Calculated properties

Formula; Symmetry; Method; Result
Na2Fe(SO4)2·2H2O; P21/c, #14; r2SCAN+U; "cell volume (Z = 2) 387.2 Å³; volume per atom 10.19 Å³"
ordered Mg0.125Zn0.875O; P3m1, #156; r2SCAN+rVV10; "cell volume 187.2 Å³; number of atoms in the cell 16; volume per atom 11.70 Å³"